Computed values

Bi12SiO20 (I23)
functional: DFT (r2SCAN)
isochoric heat capacity (50 K): 205 J/(mol K)
isochoric heat capacity (100 K): 370 J/(mol K)
isochoric heat capacity (200 K): 571 J/(mol K)
isochoric heat capacity (298 K): 673 J/(mol K)
isochoric heat capacity (600 K): 776 J/(mol K)
isochoric heat capacity (1000 K): 805 J/(mol K)